First-principles data

Q: What does r²SCAN give for a Hf3Ge(001) slab (P42/n, #86) (Ge (out of HfGe) termination above Hf (out of HfGe), Hf, 2 Hf, Hf and HfGe)?
A: The scalar surface stress ½ Tr f (positive if tensile) is 2.0 N/m.

Q: What does r²SCAN give for Gd2NCl3 (Pbcn, #60)?
A: The vibrational free energy at 50 K is 36 meV per atom, the vibrational free energy at 100 K is 32 meV per atom, the vibrational free energy at 200 K is 13 meV per atom, the vibrational free energy at 298 K is -16 meV per atom, the vibrational free energy at 600 K is -147 meV per atom and the vibrational free energy at 1000 K is -380 meV per atom.

Task: estimate the r²SCAN+DMFT at 600 K with a fixed double counting result for Co21Ge2B6 (Fm-3m, #225).
Answer: relative change in resistivity for a tenfold reduction in the assumed scattering rate 43 % and κe(600 K) from paramagnetic DMFT 17.7 W/(m·K)

Q: What does r²SCAN+rVV10 give for In3Sc2YTe6 (C2/m, #12)?
A: The E_f is -1.05 eV per atom.

Task: estimate the r²SCAN+rVV10 result for a-In0.5Sn0.5O1.75 (remark: a learned potential made the glass).
Answer: density d 6.79 g/cm3

Task: estimate the r²SCAN+rVV10 result for TiKCsS3 (C2/c, #15).
Answer: average partial charge on cesium by Bader partitioning 0.81 e, average partial charge on potassium by Bader partitioning 0.81 e, average partial charge on titanium by Bader partitioning 1.85 e and average partial charge on sulfur by Bader partitioning -1.16 e

Task: estimate the r²SCAN and r²SCAN+rVV10 result for tetragonal thallium indium diselenide (I4/mcm, #140).
Answer: static k value 29.1

Task: estimate the the study of doping limits (r²SCAN, against HSE06's band edges) result for ZnMg8N6 (P63/mcm, #193).
Answer: upper limit of the Fermi level under n-type doping, measured down from the CBM -0.32 eV and p-type Fermi level limit above Ev 0.19 eV